Calculated properties

Task: estimate the DFT (r2SCAN) result for orthorhombic Mg3Au2Ga (Immm).
Answer: imaginary dielectric function ε_2 (interband only) at 3 eV 9.2 and imaginary dielectric function ε_2 (interband only) at 5 eV 3.3

Q: What does r2SCAN+rVV10 with HSE06 band edges give for a H interstitial in orthorhombic BaYCuSe3 (Cmcm) (under the most favorable growth conditions for the defect) (remark: further charges may be stable)?
A: The formation energy at the VBM for charge state +1 is 1.00 eV, the formation energy at the VBM for charge state 0 is 2.21 eV and the formation energy at the VBM for charge state -1 is 3.42 eV.

Q: What does HISS give for trigonal HfTi2S5Se (P3m1) (in the unit cell of HfZr2S5Se)?
A: The theoretical lowest direct bandgap is 1.165 eV.

Q: What does DFT (LDA) give for monoclinic Pb7Bi4Se13 (C2/m)?
A: The formation enthalpy is -0.44 eV/atom.